Crystal & Symmetry & Method & ⟨mh*⟩ [m0] \\
\hline
Ba2SnTeO6 & Fm-3m & r2SCAN+rVV10, averaged at 300 K & 0.65 \\